WNi6Ga (space group P4/mmm) by PBEsol => conventional cell volume (Z = 1) 90.07 Å³
Pt1 S4 Ti1 (space group P2/m, no. 10) by r²SCAN+rVV10 => conventional cell volume (Z = 1) 116.0 Å³
N1 Pt1 Ta3 (space group Cmcm, no. 63) by r2SCAN => unit cell volume 294.0 Å³, number of formula units Z 4
Bi15 Nd1 O1 Sb1 Se10 (space group Pm, no. 6) by r²SCAN+rVV10 => conventional cell volume 856.2 Å³, number of formula units Z 1
In3 Na1 (space group Pm-3m, no. 221) by PBE => volume of the conventional unit cell (Z = 1) 105.9 Å³
Al3 Cu2 Rh1 (space group P4/mmm, no. 123) by PBEsol => volume of the unit cell 78.62 Å³, number of atoms in the cell 6, volume per atom 13.10 Å³
Cd1 Pb1 Se1 Te1 (space group R3m, no. 160) by LDA => unit-cell volume (hexagonal axes, 12 atoms) 322.3 Å³, volume per atom 26.86 Å³
Ge1 Ni1 O5 Ti1 (space group Cc, no. 9) by r²SCAN+U => cell volume (Z = 4) 322.9 Å³
galena (PbS) (space group Fm-3m) by PBEsol => cell volume V 205.6 Å³, number of formula units Z 4
Ca1 Cu2 O4 Sr1 (space group I4/mmm, no. 139) by vdW-DF-cx => unit cell volume (16 atoms) 197.6 Å³, volume per atom 12.35 Å³
C3 Ge3 Si4 Ta2 (space group P3m1, no. 156) by rev-vdW-DF2 => volume of the unit cell (12 atoms) 174.0 Å³, volume per atom 14.50 Å³
Si3 Sn1 (space group P21/m, no. 11) by r2SCAN => unit-cell volume 185.8 Å³, number of formula units Z 2